Simulation summary

orthorhombic Hf(SO4)2 (space group Pnma, orthorhombic)
functional: r2SCAN+rVV10, averaged at 300 K
⟨mh*⟩: 7.00 m0